Calculated properties

tetragonal Pd9PtGa2 (space group P4/mmm) / r²SCAN / atomic volume 14.7 Å3/atom
trigonal BaGe4O9 (space group P321), at T = 300 K / r²SCAN / grain-interior phonon thermal conductivity parallel to a at 100 nm grain size 1.7 W/mK / lattice thermal conductivity κL of an individual 100 nm crystallite along the b axis 1.7 W/mK / grain-interior phonon thermal conductivity parallel to c at 100 nm grain size 4.8 W/mK